Calculated properties

Cd₂RbCsSb₂ (space group P4mm), Si_Sb (site 1 of 2), 1-in-8 replacement / TM / density of states within about 0.4 eV of the Fermi level 0.259 states/eV per atom
Pd₃Ta₂Se₈ (space group Pbam) / r2SCAN / shear modulus 17.0 GPa / Young's modulus 41.6 GPa / Poisson ratio 0.22 / density 7.12 g/cm³ / hydrostatic bulk modulus 21.5 GPa / universal anisotropy index 2.6
Pd2In2Al (space group P-3m1) / r2SCAN / unscreened plasma energy of free electrons 5.90 eV / least unscreened plasma energy over polarisations 5.14 eV / lowest plasmon 12.96 eV / sunlight absorbed by an opaque piece 41 % / daylight through a 10 nm film 25 % / width of hyperbolic range 0.00 eV
MnCuCsCl₅ (space group C2/c) / r2SCAN+U+rVV10 / electron density of states mass 2.3 m_e / effective density of conduction states at 300 K 8.9e+19 per cm³ / distance to the next conduction band of its spin 0.00 eV / distance to the conduction bottom of the other spin 3.50 eV / hole mass 1.4 m_e / hole density of states mass 1.8 m_e
PtMoNb₂ (space group P4/mmm) / r2SCAN / density of states within about 0.2 eV of the Fermi level 0.886 states/eV per atom / mean Fermi velocity 4.023 10⁵ m/s / Drude plasma energy (mean over directions) 5.394 eV / Drude plasma energy (in the basal plane) 5.205 eV / Drude plasma energy (along c) 5.753 eV / resistivity times mean free path, ρλ (mean over directions) 7.973 10⁻¹⁶ Ω m²
K₄NpO₁₀S₂Cl (space group P2/c) / r2SCAN+U / nearest neighbours (S–O) 1.46 Å / nearest neighbours (Np–O) 1.83 Å / nearest neighbours (K–O) 2.68 Å / nearest neighbours (K–Cl) 3.13 Å
MgNa₆O₄ (space group P6₃mc) / HSE06 / calculated least direct gap 3.80 eV
inverse spinel Ga₂MgO₄ (space group P4₁22), T = 600 K / r2SCAN / lattice thermal conductivity 12 W/(m K) / isotopically pure lattice thermal conductivity 12 W/(m K) / lattice thermal conductivity in 100 nm grains 6.4 W/(m K) / lattice thermal diffusivity 3.2 mm²/s / isochoric heat capacity 3.76 MJ/(m³ K) / heat capacity weighted anharmonic linewidth percent of frequency 2.2
PuLaBa₂O₆ (space group P2₁/c) / r2SCAN / calculated band gap 1.42 eV
Co₅Mn (space group P4/mmm) / r2SCAN / mean Bader basin volume (Mn) 11.0 Å³ / mean Bader basin volume (Co) 11.4 Å³
HfZr5C4 (space group C2/m) / r2SCAN / states at the Fermi level 0.41 per eV per atom
WLa₃N₅ (space group I4/mcm) / HSE06 + SOC / undoped Seebeck coefficient with scattering by density of states (900 K) 167 μV/K